Computed values

phonons alone in r2SCAN, at 300 K gives Ca1 N2 Ta1 in R-3m a mean free path of electrons at 300 K in r2SCAN of 1.9 nm.
phonons alone in r2SCAN, at 300 K predicts that In1 Li4 Mg1 Sn4 in P4/mmm has a mean free path of electrons at 300 K in r2SCAN of 10.1 nm.
phonons alone in r2SCAN, at 300 K gives Ru1 Si3 Th1 in I4mm a mean free path of electrons at 300 K in r2SCAN of 7.7 nm.
phonons alone in r2SCAN, at 300 K predicts that Ba1 Zn5 in Cmcm has a mean free path of electrons at 300 K in r2SCAN of 6.7 nm.